YCo₃B₂ (P6/mmm); HSE06 hybrid DFT; electronic density of states near the Fermi level (within about 0.2 eV): 0.302 states/eV per atom